First-principles data

1. Mn2O6SnTi (No. 146): PBE+U magnetic moment per formula unit 0.00 μB
2. K2RhGaH6 (Fm-3m): r²SCAN total magnetic moment 0.00 μB/formula unit
3. F3MnNa (No. 62): BEEF-vdW (remark: in its own antiferromagnetic order) magnetic moment per formula unit 0.00 μB
4. CuSe3V (No. 62): r2SCAN+D4 (remark: the magnetic order is undecided) net magnetic moment 0.00 μB per formula unit
5. AlB2-type B2Ca: r2SCAN+rVV10 magnetic moment per formula unit 0.00 μB
6. AuN2Ni6Zn (No. 225): r²SCAN total magnetic moment 0.46 μB per formula unit
7. Br9Cs3Sc2 (No. 164): r2SCAN+rVV10 magnetic moment 0.00 μB per formula unit
8. SrNi2Al9 (P6/mmm): GGA-PBE magnetic moment 0.00 μB per formula unit
9. Ag3NiTeF3 (P6322): GGA-PBE magnetic moment 2.0 μB/formula unit
10. GdPbPt (No. 189): r²SCAN total magnetic moment 0.00 μB/formula unit
11. F4GaIn (No. 62): r2SCANh magnetic moment 0.00 μB/formula unit
12. F4O3P2 (No. 54): HSE06+D3 total magnetic moment 0.00 μB per formula unit
13. As12BiSb3Si8Zn8 (No. 5): r2SCANh net moment 0.00 μB/formula unit
14. CoCuNi (No. 8): GGA-PBEsol (remark: another spin order may be lower) magnetic moment 2.12 μB per formula unit
15. Mn3HgS3Te (Pmm2): PBEsol+SOC (remark: not the ground state) magnetic moment 14.88 μB/formula unit
16. Al6Co2Ni (P-31m): GGA-PBEsol (remark: another spin order may be lower) net magnetic moment 1.13 μB per formula unit